Calculated properties

Within r2SCAN+rVV10, monoclinic RbSnI₂Br (P2₁/m) is found to have a cell volume per atom of 42.6 A^3/atom. Within r2SCANh, cubic Ba₄Cu₃Ge₂₀ (Pm3̄n) (remark: perhaps far from converged in the k-mesh) is found to have a ΘD of 273 K. Experiment gives it a Debye temperature of 283 K (clathrate, X-ray powder diffraction). Within r2SCAN+rVV10 with HSE06 band edges, the P4/nmm Ba₂OTe (001)/Pnma ScAlO₃ (100) heterojunction is found to have a barrier height for holes going from Ba₂OTe to ScAlO₃ of 2.97 eV and a barrier height for electrons going from ScAlO₃ to Ba₂OTe of -1.15 eV. cubic Sr₂CoMoO₆ (Fm3̄m) was studied in r2SCAN+U shifted to the HSE06 gap, where its n(0) equals 2.33, its ε∞ equals 5.44, its n at 589 nm equals 2.53, its optical absorption edge at 1 μm⁻¹ (direct transitions only) equals 2.63 eV, its computed offset of the absorption onset above the band gap equals 0.37 eV and its optical absorption edge at 10 μm⁻¹ (direct transitions only) equals 2.78 eV. cubic TaNi₄Cu (F4̄3m) was studied in r²SCAN, where its plasma frequency equals 3.12 eV, its root-mean-square Fermi velocity equals 2.66 ×10⁵ m/s and its figure of merit ρ0λ equals 14.3 ×10⁻¹⁶ Ω m². Within r2SCAN+U, triclinic ZnNi₃B₄O₁₀ (P1) is found to have a pressure derivative of the band gap of 20.8 meV/GPa, a computed volume deformation potential of the band gap aV of -2.84 eV, a computed rate of change of the minimum vertical gap with the natural logarithm of volume of -3.15 eV, a logarithmic volume derivative of the magnetic moment of 0.01 and a B of 136 GPa. Within r2SCAN + SOC, monoclinic Mg₂Sn₂As₃P (C2) is found to have a Seebeck coefficient S of the undoped material at 600 K of -652 μV K⁻¹ and a Seebeck coefficient S of the undoped material at 900 K of -407 μV K⁻¹. Within r2SCAN+rVV10, orthorhombic SiS2 (Ibam) is found to have a computed smallest valence-to-conduction band separation at the same k-point of 3.43 eV. Within r²SCAN, Sc4Ru3Rh (I4/mmm) is found to have a ratio of absorption cross-section to particle volume for a small sphere suspended in water at wavelengths of 400 to 700 nm of 15 μm²/μm³ and a ratio of absorption cross-section to particle volume for a small sphere suspended in water at wavelengths of 700 to 1350 nm of 9.8 μm²/μm³. Within r²SCAN, Y3NiIr2Al3 (P-62m) is found to have a hyperbolic bandwidth of 0.00 eV and a mean imaginary part of the interband dielectric function from 800 to 2500 nm of 41. Within r²SCAN, rhombohedral Sc₄Pt₂Ga (R3̄m) is found to have a plasma frequency of 2.65 eV, a root-mean-square Fermi velocity of 2.93 ×10⁵ m/s, a figure of merit ρ0λ of 21.9 ×10⁻¹⁶ Ω m², a min. plasma freq. of 2.40 eV, a maximum Drude plasma frequency of 2.77 eV and a ρλ along the most favorable axis of 20.7 ×10⁻¹⁶ Ω m². Within r2SCAN+rVV10, Si₄₄S₃₄Ge₂₂ glass (remark: a learned potential made the glass) is found to have a cv (harmonic, 500 K) of 0.597 kJ/(kg K) and a cv (harmonic, 600 K) of 0.608 kJ/(kg K).